Calculated properties

Sc2MgAg3 (P4/mmm) by r2SCAN → resistivity times mean free path along worst axis 11.4 ×10⁻¹⁶ Ω m²
AlLa4Ge3 (Pmm2) by r2SCAN → resistivity times mean free path along worst axis 63.1 ×10⁻¹⁶ Ω m², spin polarisation of current 1 %
CoMgSi (Pnma) by r2SCAN → resistivity times mean free path along worst axis 20.6 ×10⁻¹⁶ Ω m²
Al2Cu4MnTi (P4/mmm) by r2SCAN → resistivity times mean free path along worst axis 16.0 ×10⁻¹⁶ Ω m², spin polarisation of current -5 %
Pd2Sr3Sb4 (C2/m) by r2SCAN+rVV10 → resistivity times mean free path along worst axis 99.1 ×10⁻¹⁶ Ω m²
Zn2Ba3Ge2 (C2/m) by r2SCAN → resistivity times mean free path along worst axis 61.9 ×10⁻¹⁶ Ω m²
Pd2Ca6N (P21/c) by r2SCAN → resistivity times mean free path along worst axis 47.2 ×10⁻¹⁶ Ω m², spin polarisation of current -7 %
Ca2Zn5Si (Cmcm) by r2SCAN → resistivity times mean free path along worst axis 22.6 ×10⁻¹⁶ Ω m²
CaC12 (P6/mmm) by r2SCAN+rVV10 → resistivity times mean free path along worst axis 49.2 ×10⁻¹⁶ Ω m²
BaGa2Sn2 (I4/mmm) by r2SCAN → resistivity times mean free path along worst axis 49.3 ×10⁻¹⁶ Ω m²
Ga3Cu8La3 (C2/m) by r2SCAN → resistivity times mean free path along worst axis 24.4 ×10⁻¹⁶ Ω m²
SnAl11Mg17 (Cm) by r2SCAN → resistivity times mean free path along worst axis 22.1 ×10⁻¹⁶ Ω m²
RhZr2Ge (Pmc21) by r2SCAN → resistivity times mean free path along worst axis 31.6 ×10⁻¹⁶ Ω m²
Sn6ScLi5 (P2/m) by r2SCAN → resistivity times mean free path along worst axis 20.7 ×10⁻¹⁶ Ω m²
CaAgGa4 (Cmcm) by r2SCAN → resistivity times mean free path along worst axis 26.8 ×10⁻¹⁶ Ω m²
FeMoV6 (Cmmm) by r2SCAN → resistivity times mean free path along worst axis 8.40 ×10⁻¹⁶ Ω m², spin polarisation of current 22 %
BaZn3Al3 (P21/m) by r2SCAN → resistivity times mean free path along worst axis 35.8 ×10⁻¹⁶ Ω m²
Au6Ag6Sr (Immm) by r2SCAN → resistivity times mean free path along worst axis 18.0 ×10⁻¹⁶ Ω m²
Au12Pd5La2 (R-3m) by r2SCAN → resistivity times mean free path along worst axis 20.9 ×10⁻¹⁶ Ω m²
AgCo2Y2 (Cmmm) by r2SCAN → resistivity times mean free path along worst axis 35.4 ×10⁻¹⁶ Ω m²
Nb5Ta2Ti (I4/mmm) by r2SCAN → resistivity times mean free path along worst axis 7.10 ×10⁻¹⁶ Ω m², spin polarisation of current 15 %
GaLa6Sb2 (P-62m) by r2SCAN+rVV10 → resistivity times mean free path along worst axis 77.1 ×10⁻¹⁶ Ω m², spin polarisation of current 33 %
Co5B16 (Pmma) by r2SCAN → resistivity times mean free path along worst axis 29.0 ×10⁻¹⁶ Ω m²
Nb2Pd6Pt (C2/m) by r2SCAN → resistivity times mean free path along worst axis 24.9 ×10⁻¹⁶ Ω m²
Au2LaGe3 (I4/mmm) by r2SCAN → resistivity times mean free path along worst axis 57.9 ×10⁻¹⁶ Ω m²
DyPt2Si2 (P4/nmm) by r2SCAN → resistivity times mean free path along worst axis 19.7 ×10⁻¹⁶ Ω m²
InAgCu (Ima2) by r2SCAN → resistivity times mean free path along worst axis 23.2 ×10⁻¹⁶ Ω m²
BaMg2Si2 (I4/mmm) by r2SCAN → resistivity times mean free path along worst axis 77.4 ×10⁻¹⁶ Ω m²
V2Pd2C (R-3m) by r2SCAN → resistivity times mean free path along worst axis 17.4 ×10⁻¹⁶ Ω m², spin polarisation of current 2 %
SnGaMgY (Pmmm) by r2SCAN → resistivity times mean free path along worst axis 14.3 ×10⁻¹⁶ Ω m²
Y3RhPt2 (Cmmm) by r2SCAN → resistivity times mean free path along worst axis 11.2 ×10⁻¹⁶ Ω m²
Au2Cu3Si (Cm) by r2SCAN → resistivity times mean free path along worst axis 13.1 ×10⁻¹⁶ Ω m²